r²SCAN predicts that VFe₂Pd₉ in P4/mmm has a modulus of rigidity (G) of 76.2 GPa, a modulus of elasticity of 201 GPa, a Poisson's ratio ν of 0.32, a density of 10.7 g/cm^3, a bulk modulus of 187 GPa and a universal elastic anisotropy index of 0.85. r²SCAN+D3(BJ)-ATM predicts that the (110) surface of VSnO4 in I41md (13.9 Å film) has a magnetic moment per atom of 0.2 Bohr magnetons per atom. r²SCAN gives B₃AsO₆ in C2 a specific isochoric heat capacity cv at T = 298 K of 0.675 J/g·K. r²SCAN gives NiIrO4 in Cmmm a N(EF) including spin-orbit coupling of 0.14 per eV per atom and a cohesive energy Ec including the spin-orbit interaction of 4.70 eV atom⁻¹. r²SCAN+U gives Sc₂V₃O₈ in P1̄ a formation energy relative to the convex hull of 9 meV per atom and a density of 4.34 g/cm^3. r²SCAN gives Sr2LaCu3O7 in Pmmm an average QTAIM charge of Sr of 1.62 e, an average QTAIM charge of La of 2.10 e, an average QTAIM charge of Cu of 1.12 e and an average QTAIM charge of O of -1.24 e. r²SCAN+rVV10 with HSE06 band edges predicts that a K antisite on the Nd site in KNdS₂ in R3̄m (growth conditions most conducive to defect formation) (remark: further charges may be stable) has a defect formation energy E^f for a mid-gap Fermi level of 0.70 eV. PBEsol predicts that CaBeSi2As4 in I-4 has a formation energy of -0.2 eV atom⁻¹. r²SCAN predicts that Rb₃CaPb₂F₉ in P3̄m1 has an electron DOS mass mde of 3.1 m0, a conduction-band effective DOS at 300 K of 1.4e+20 cm⁻³, a CB1–CB2 separation of 0.08 eV, a hole mass of 1.1 m0, a hole density-of-states effective mass of 1.0 m0 and a 300 K effective density of valence-band states NV of 2.6e+19 cm⁻³. r²SCAN+U predicts that NaFeCrF₆ in P321 has an average Bader volume per Na atom of 8.0 Å^3, an average Bader volume per Fe atom of 9.9 Å^3, an average Bader volume per Cr atom of 7.5 Å^3 and an average Bader volume per F atom of 14.5 Å^3. PET-OMat-S (machine-learned potential) gives Ti2PtN in R-3m a lowest optical phonon frequency at Γ (imaginary shown as negative) of 92.45 cm⁻¹. HSE06 gives Zr₂Cr₃Ir in R3̄m (using the Zr₂V₃Ir cell parameters) a lowest optical phonon frequency at Γ (imaginary shown as negative) of 61.60 cm⁻¹. r²SCAN+rVV10 gives TlMg2In2Cl7 in C2/m an electron DOS mass mde of 1.1 m0, a conduction-band effective DOS at 300 K of 2.8e+19 cm⁻³, a CB1–CB2 separation of 0.13 eV, a hole mass of 1.6 m0, a hole density-of-states effective mass of 3.3 m0 and a 300 K effective density of valence-band states NV of 1.5e+20 cm⁻³. r²SCAN predicts that B on Si's site next to Y on Hf's site in HfSiO4 in I41/amd has a lowest energy found at a separation of 4.65 Å relative to the nearest-neighbor pair (charge state -2) of 0.00 eV. r²SCAN gives Na₄In₃GaO₈ in R3̄m an electron DOS mass mde of 0.31 m0, a conduction-band effective DOS at 300 K of 4.3e+18 cm⁻³, a CB1–CB2 separation of 3.68 eV, a hole mass of 3.7 m0, a hole density-of-states effective mass of 11 m0 and a 300 K effective density of valence-band states NV of 9.2e+20 cm⁻³. r²SCAN predicts that Mg₂TiIr₅B₂ in P4/mbm has a V/N of 13 A^3/atom. r²SCAN gives ScCoRhIn in F-43m a Drude plasma frequency of 2.81 eV, a vF,rms of 4.03 ×10⁵ m/s and a λ × ρ0 of 26.8 ×10⁻¹⁶ Ω m². r²SCAN+rVV10 predicts that C₈H₁₆CuIN₂ in C222₁ has a formation energy relative to the convex hull of 111 meV per atom, a cohesive energy (E_coh) of 4.23 eV atom⁻¹, a density of 2.01 g/cm^3 and a formation enthalpy with spin-orbit coupling of -0.150 eV atom⁻¹. r²SCAN gives Mn₆Co₆Ga₃Ge in R3̄m a formation energy of -0.2 eV atom⁻¹. r²SCAN gives Ba₂Pt₄Ga₃Ge in P4̄m2 a Drude plasma frequency of 4.16 eV, a vF,rms of 5.09 ×10⁵ m/s, a λ × ρ0 of 15.9 ×10⁻¹⁶ Ω m², a min. plasma freq. of 2.05 eV, a maximum Drude plasma frequency of 4.88 eV and a figure of merit ρλ along the optimal transport axis of 11.7 ×10⁻¹⁶ Ω m². PBEsol gives L12 TiPt₃ in Pm3̄m (+2% uniaxial strain parallel to [111]) a lowest optical phonon frequency at Γ (imaginary shown as negative) of 93.49 cm⁻¹. r²SCAN gives ScZrRuCo in F4̄3m a unit-cell edge length a of 6.372 Å, a density of 7.602 g/cm^3, an average nearest-neighbour interatomic distance of 2.759 Å and a shortest nearest-neighbor distance of 2.759 Å. r²SCAN predicts that Ca₇H₁₂Cl₂ in P6̄ (T = 600 K) has a cubic force at classical thermal amplitudes (% of harmonic) of 27, a 4ph percentage of the scattering rate of heat-carrying modes of 15 and a wave-like tunneling share of κL in percent of 20. the study of a defect (r²SCAN, against HSE06's band edges) predicts that an Ag substitutional on Sn in chalcopyrite BeSnP₂ has a ΔEf of the defect at midgap under optimal growth conditions for its formation of 2.48 eV. PBEsol gives GeSi₈C in R3m (remark: without LO-TO splitting) a highest Γ-point phonon frequency of 721 cm⁻¹. HSE06 with spin–orbit coupling predicts that conduction electrons in weberite-type Ag₂MgInF₇ has a highest power factor normalised by the relaxation time at 300 K of 3.0 ×10¹⁰ W/(m K² s), a highest power factor normalised by the relaxation time at 600 K of 8.5 ×10¹⁰ W/(m K² s) and a highest power factor normalised by the relaxation time at 900 K of 15 ×10¹⁰ W/(m K² s). r²SCAN predicts that Fe₂Ni₂Ir in C2 has a density of 11.64 g/cm^3, an energy relative to competing phases of 37 meV per atom, a cohesive energy (E_coh) of 5.27 eV atom⁻¹ and a DOS at EF of 0.50 per eV per atom. HSE06 gives Pb5SnSe6 in P-3m1 (+3% biaxial strain in the (11-20) plane, other dimensions held) a computed direct band gap of 0.757 eV and a mean in-plane normal stress in the tension-positive convention of 3.155 GPa. r²SCAN predicts that orthorhombic Bi₂SiO₅ in Cmc2₁ (-1% uniaxial strain parallel to [100]) has a computed band-gap energy of 3.2 eV. r²SCAN+rVV10 with HSE06 band edges predicts that a film of MoS₂(0001) (P6₃/mmc) on CaPtO₃(010) (Cmcm) has an Ev(MoS₂) - Ev(CaPtO₃) of -0.10 eV and an Ec(MoS₂) - Ec(CaPtO₃) of -1.76 eV. r²SCAN predicts that YPd₂Si in Pnma has an average Bader volume per Y atom of 14.7 Å^3, an average Bader volume per Pd atom of 20.2 Å^3 and an average Bader volume per Si atom of 14.9 Å^3. r²SCAN+rVV10 with HSE06 band edges predicts that a Ni substitutional on Al in Sr₂AlGeP in P2₁/m (growth conditions most conducive to defect formation) has a defect formation energy at the valence band maximum (q = +1) of 2.35 eV, a defect formation energy at the valence band maximum (q = 0) of 2.42 eV, a defect formation energy at the valence band maximum (q = -1) of 2.79 eV, a defect formation energy at the valence band maximum (q = -2) of 3.58 eV and a defect formation energy at the valence band maximum (q = -3) of 4.71 eV.